DFT results

1. HZO [Pc], Hf vacancy defect (Vac(Hf)), alloy in an ordered configuration: HSE06 (remark: v_Hf(0) can rearrange into a lower defect; the host may rearrange around v_Hf(0); the host may rearrange around v_Hf(-1); v_Hf can rearrange into a lower defect) transition level above valence band (0/-1) 1.56 eV, transition level below conduction band (0/-1) 4.02 eV
2. La3N5W [I4/mcm]: HSE06 electronic permittivity 7.70, refractive index 2.78, birefringence 0.080, reflectance below the gap 0.221, electronic polarisability 23.5 Å³ per formula unit